DFT results

Al0.625Ga0.375N/In0.0625Al0.9375N on Al0.625Ga0.375N(0001)
functional: HSE06+SOC
conduction band offset of In0.0625Al0.9375N with respect to Al0.625Ga0.375N: 0.200 eV
calculated band gap E_g of Al0.625Ga0.375N: 4.61 eV
calculated band gap E_g of In0.0625Al0.9375N: 4.94 eV

junction between InAlAs (In content 25%) and In0.375Ga0.625As0.75Sb0.25, (001) orientation, at the in-plane lattice constant of InP
functional: HSE06+SOC
conduction band offset of In0.375Ga0.625As0.75Sb0.25 with respect to In0.25Al0.75As: -0.679 eV
valence band offset of In0.25Al0.75As with respect to In0.375Ga0.625As0.75Sb0.25: -0.623 eV
calculated band gap E_g of In0.25Al0.75As: 1.753 eV
calculated band gap E_g of In0.375Ga0.625As0.75Sb0.25: 0.451 eV